Computed values

PBEsol gives NiZnAl<sub>4</sub> (space group R-3m, rhombohedral) a cell volume V (hexagonal axes, 36 atoms) of 575.6 Å³.
r²SCAN+D4 predicts that AsTeS (space group P2<sub>1</sub>/c, monoclinic) has a cell volume V (Z = 4) of 333.7 Å³ and a volume per atom of 27.81 Å³.
EAM (force field) gives AgCo (space group P3m1, trigonal) a cell volume V (Z = 2) of 57.07 Å³.
r²SCAN+U gives Sr<sub>4</sub>NiTaO<sub>8</sub> (space group Cmmm, orthorhombic) a cell volume V of 386.1 Å³ and a number of formula units Z of 2.
r²SCAN+SOC gives HfZrLi<sub>2</sub> (space group P4mm, tetragonal) a cell volume V (4 atoms) of 86.21 Å³.
optB86b-vdW gives BaSr<sub>2</sub>AlO (space group P4/mmm, tetragonal) a cell volume V of 143.1 Å³ and a number of formula units Z of 1.
r²SCAN gives Ba<sub>3</sub>Sc<sub>2</sub>F<sub>12</sub> (space group P4/mbm, tetragonal) a cell volume V (34 atoms) of 502.2 Å³.
rSCAN gives rock-salt aluminum phosphide (space group Fm-3m, cubic) a cell volume V (Z = 4) of 127.6 Å³ and a volume per atom of 15.95 Å³.
PBEsol gives FeRu3 (space group I4/mmm) a cell volume V (Z = 2) of 101.9 Å³.
r²SCAN+rVV10 gives SiH<sub>3</sub>I (space group P2<sub>1</sub>/c, monoclinic) a cell volume V (20 atoms) of 379.4 Å³.
r²SCAN+D4 predicts that Cs<sub>3</sub>SbBr<sub>6</sub> (space group Fm-3m, cubic) has a cell volume V (40 atoms) of 1841 Å³.
r²SCAN+rVV10 gives XA-type Fe<sub>2</sub>CoSi a cell volume V of 171.2 Å³ and a number of formula units Z of 4.
EAM (force field) gives TiCo<sub>4</sub>Al<sub>3</sub> (space group I4/mmm, tetragonal) a cell volume V of 215.3 Å³, a number of formula units Z of 2 and a volume per atom of 13.46 Å³.
r²SCAN+rVV10 gives Sr<sub>2</sub>MgS<sub>3</sub> (space group P6<sub>3</sub>/mmc, hexagonal) a cell volume V of 290.8 Å³ and a number of atoms in the cell of 12.
r²SCAN gives La<sub>4</sub>RhIrAu<sub>2</sub> (space group P2/m, monoclinic) a cell volume V (8 atoms) of 222.7 Å³.
PBE predicts that Ga2O3 (space group P-3m1) has a cell volume V of 58.71 Å³ and a number of formula units Z of 1.
r²SCAN+rVV10 gives Cs2La2Te3S (space group P3m1) a cell volume V of 318.0 Å³ and a number of formula units Z of 1.
r²SCAN gives Ni2Ga2S5 (space group P-3m1) a cell volume V (Z = 1) of 167.3 Å³.
r²SCAN predicts that Pr<sub>12</sub>Ni<sub>6</sub>Ge (space group Im-3, cubic) has a cell volume V (Z = 2) of 1018 Å³.
PET-MAD-S 1.6+D3(BJ) (machine-learned potential) gives tantala (Ta<sub>2</sub>O<sub>5</sub>) (space group P-1, triclinic) (remark: doubtful: a label or description may not fit the structure that was computed) a cell volume V of 95.96 Å³ and a number of formula units Z of 1.
r²SCAN+rVV10 gives MoTe<sub>6</sub>O<sub>6</sub>F<sub>30</sub> (space group P-1, triclinic) a cell volume V (Z = 1) of 571.0 Å³.
r²SCAN gives CuGe2P3 (space group Cc) a cell volume V (Z = 4) of 458.6 Å³.
HSE12s predicts that Mg2Ti4CN (space group P-3m1) has a cell volume V of 117.8 Å³ and a number of formula units Z of 1.
PBEsol gives wurtzite manganese telluride (remark: not the ground state) a cell volume V (4 atoms) of 123.6 Å³ and a volume per atom of 30.90 Å³.
PBEsol gives Zr<sub>2</sub>O (space group P4<sub>2</sub>/mnm, tetragonal) a cell volume V (6 atoms) of 93.56 Å³ and a volume per atom of 15.59 Å³.
HSE06 predicts that Na<sub>2</sub>HgMoF<sub>4</sub> (space group I4/mmm, tetragonal) has a cell volume V of 321.8 Å³ and a number of atoms in the cell of 16.
r²SCAN gives BeB<sub>12</sub>N<sub>2</sub> (space group R-3m, rhombohedral) a cell volume V (hexagonal axes, 45 atoms) of 323.6 Å³.
r²SCAN predicts that Ru<sub>6</sub>Ge<sub>2</sub>Si (space group P-62m, hexagonal) has a cell volume V (Z = 1) of 121.5 Å³ and a volume per atom of 13.50 Å³.
PBE gives chromium antimony triselenide (CrSbSe<sub>3</sub>) (space group Pnma, orthorhombic) a cell volume V (Z = 4) of 486.0 Å³ and a volume per atom of 24.30 Å³.
r²SCAN predicts that CuIrSiS<sub>4</sub> (space group Imma, orthorhombic) has a cell volume V of 465.4 Å³ and a number of atoms in the cell of 28.
r²SCAN+rVV10 gives ScNbMn<sub>2</sub> (space group P4/mmm, tetragonal) a cell volume V (4 atoms) of 69.39 Å³ and a volume per atom of 17.35 Å³.
r²SCAN predicts that La2CuGa3 (space group P6/mmm) has a cell volume V (Z = 2) of 279.4 Å³ and a volume per atom of 23.28 Å³.